First-principles data

At the r²SCAN level, ThCr2Si2-type BaRh$_{2}$As$_{2}$ shows a unit cell volume (10 atoms) of 214.0 Å³.
At the r²SCAN level, CaIr$_{2}$Ge$_{2}$ (space group I4/mmm) shows a unit cell volume of 179.2 Å³ and a number of atoms in the cell of 10.
According to GGA-PBEsol, Zr$_{3}$Ni$_{4}$Sb$_{2}$As$_{2}$ (space group I-42m) has a unit cell volume (Z = 2) of 404.6 Å³.
According to Tersoff (force field), 4H-silicon has a unit cell volume (8 atoms) of 160.3 Å³.